DFT results

We ran r2SCAN+U on MnO8P2Yb (space group No. 2) and found that its distance to the convex hull is 46 meV/atom, its theoretical density is 4.88 g/cc and its DFT+SOC formation energy is -2.723 eV atom⁻¹.
When HfO6Rb2Te (space group No. 225) is calculated with r2SCAN, the distance to the convex hull is 14 meV/atom, the energy of cohesion is 4.91 eV atom⁻¹, the theoretical density is 7.15 g/cc and the DFT+SOC formation energy is -2.180 eV atom⁻¹.
When CoPuF6 (space group R-3) is calculated with r2SCAN+U, the distance to the convex hull is 59 meV/atom, the theoretical density is 5.65 g/cc and the DFT+SOC formation energy is -3.294 eV atom⁻¹.
We ran r2SCAN+U on CaCl6RbU (space group No. 163) and found that its distance to the convex hull is 34 meV/atom and its theoretical density is 3.02 g/cc.
When Cs2DyS4Tb (space group No. 164) is calculated with r2SCAN+rVV10 (remark: 4f levels left out), the distance to the convex hull is 0.0 meV/atom and the theoretical density is 5.19 g/cc.
When Mg3MnS4 (space group No. 215) is calculated with r2SCAN, the distance to the convex hull is 34 meV/atom, the energy of cohesion is 4.03 eV atom⁻¹ and the theoretical density is 2.36 g/cc.
When CoF5Zn (space group No. 14) is calculated with r2SCAN+U, the distance to the convex hull is 40 meV/atom and the theoretical density is 4.38 g/cc.
When Ce2K2MgSe6 (space group No. 12) is calculated with r2SCAN+rVV10, the distance to the convex hull is 70 meV/atom, the energy of cohesion is 4.28 eV atom⁻¹ and the theoretical density is 4.20 g/cc.
Measurements on S3Ta (monoclinic, P21/m) find a density of 6.2 g/cm³ (X-ray diffraction). When S3Ta (space group No. 11) is calculated with r2SCAN+rVV10, the distance to the convex hull is 8 meV/atom, the energy of cohesion is 5.35 eV atom⁻¹, the theoretical density is 6.14 g/cc and the DFT+SOC formation energy is -0.952 eV atom⁻¹.
When K2BaSrI6 (space group R3) is calculated with r2SCAN+rVV10, the distance to the convex hull is 57 meV/atom, the energy of cohesion is 3.31 eV atom⁻¹, the theoretical density is 3.61 g/cc and the DFT+SOC formation energy is -1.822 eV atom⁻¹.
When C15H13NO5S (space group P-1) is calculated with r2SCAN+rVV10, the distance to the convex hull is 349 meV/atom, the energy of cohesion is 4.96 eV atom⁻¹ and the theoretical density is 1.57 g/cc.
When Rb4Se8SmTm3 (space group No. 166) is calculated with r2SCAN+rVV10, the distance to the convex hull is 4 meV/atom and the theoretical density is 5.70 g/cc.